Crystal, Symmetry, Method, Remark, Result
lithium arsenide Li₃As, P6₃/mmc, PET-OMat-S+D3(BJ) (machine-learned potential), -, volume of the conventional unit cell (8 atoms) 118.1 Å³
pilsenite (Bi4Te3), R-3m, SevenNet-l3i5 (machine-learned potential), -, cell volume V (hexagonal axes) 754.0 Å³; number of formula units Z 3
Cd₃SSeTe, P3m1, DFT (r2SCAN), -, volume of the unit cell 177.1 Å³; number of formula units Z 1
C₁₇H₁₆Br₂N₂, P1̄, r²SCAN+rVV10, -, unit cell volume 731.9 Å³; number of formula units Z 2; volume per atom 9.890 Å³
magnesium zinc cadmium oxide Mg₂ZnCd₂O₅, Imm2, hybrid DFT (HSE06), -, unit-cell volume 269.2 Å³; number of formula units Z 2; volume per atom 13.46 Å³
InN₂SiTi₄, P6̄m2, DFT (r2SCAN), -, conventional cell volume 106.8 Å³; number of formula units Z 1
gallium aluminum antimonide GaAlSb₂, Pmc2₁, MACE-MPA-0 (machine-learned potential), -, unit cell volume 238.5 Å³; number of formula units Z 2; volume per atom 29.81 Å³
sodium bismuth titanium oxide NaBiTi₂O₆, P4mm, DFT (r2SCAN), -, cell volume V 126.4 Å³; number of formula units Z 1
TiCu₃ intermetallic, Pmmn, DFT (r2SCAN), -, unit cell volume (Z = 2) 100.8 Å³
cesium magnesium antimonide CsMgSb, P4/nmm, r²SCANh, -, unit cell volume 219.3 Å³; number of formula units Z 2
niobium tungsten sulfide NbW₂S₆, Cm, PBE+D3(BJ), -, unit cell volume 315.6 Å³; number of formula units Z 2
Pd₂Ga₃ intermetallic, P3̄m1, DFT-PBEsol, -, volume of the unit cell (5 atoms) 80.37 Å³; volume per atom 16.07 Å³
indium gallium aluminum antimonide InGa₃Al₂Sb₆, Cm, DFT (r2SCAN), -, unit cell volume (Z = 2) 721.6 Å³
BiCuGe₂S₆, C2/c, DFT (r2SCAN), -, unit-cell volume 921.2 Å³; number of atoms in the cell 40
cesium thorium molybdenum oxide Cs₄ThMo₄O₁₆, P2/c, DFT (r2SCAN), -, unit cell volume 972.5 Å³; number of atoms in the cell 50
cadmium mercury selenide Cd₃HgSe₄, Pmn2₁, DFT-PBEsol, -, unit-cell volume 453.0 Å³; number of formula units Z 2
indium aluminum arsenide In₂Al₃As₅, C2, DFT (LDA), -, cell volume V 489.8 Å³; number of atoms in the cell 20; volume per atom 24.49 Å³
CoGe₂Ni₃Si₂, Pm, SevenNet-l3i5 (machine-learned potential), -, volume of the conventional unit cell 102.1 Å³; number of atoms in the cell 8; volume per atom 12.77 Å³
Sc4Mn7Al, P-3m1, DFT (r2SCAN), -, unit-cell volume (Z = 1) 169.0 Å³
rubidium bromide RbBr₃, R3̄m, TM, -, unit cell volume (hexagonal axes) 614.3 Å³; number of atoms in the cell 12
TmBi2O4I, P4/mmm, DFT-PBEsol, -, volume of the unit cell (8 atoms) 142.6 Å³
β-NaFeO2-type GeN₂Zn, -, DFT (r2SCAN), -, cell volume (16 atoms) 181.6 Å³
erlichmanite (OsS₂), -, DFT-PBEsol, -, cell volume V (Z = 4) 175.9 Å³
Ge₂MoSi₂Ti, F222, hybrid DFT (HSE06), -, cell volume V 346.3 Å³; number of atoms in the cell 24
Pd₅Pt intermetallic, P4/mmm, EAM (force field), -, unit-cell volume (Z = 1) 88.18 Å³
ruthenium sulfide RuS₂, P4₂/mnm, DFT-PBE, -, unit cell volume 105.0 Å³; number of formula units Z 2
Zr₅Ga₄ intermetallic, P6₃/mcm, DFT (r2SCAN), -, volume of the unit cell 349.4 Å³; number of atoms in the cell 18
Te, R3̄, DFT-PBEsol, doubtful: it relaxed to a cell whose proportions differ from the given one's by over 8%, unit cell volume (hexagonal axes) 591.3 Å³; number of atoms in the cell 18
Zn3SnSeTe3, R3m, DFT (r2SCAN), -, unit cell volume (hexagonal axes) 581.8 Å³; number of formula units Z 3
Co₂Ge₃Ni₂Si, Pm, DFT-PBEsol, -, volume of the unit cell 100.6 Å³; number of atoms in the cell 8
magnesium zinc telluride MgZnTe₂, P4̄m2, PBE+D3, -, conventional cell volume 125.2 Å³; number of atoms in the cell 4
strontium magnesium neptunium oxide Sr₂MgNpO₆, P2₁/c, DFT (r2SCAN), -, volume of the conventional unit cell (Z = 2) 272.0 Å³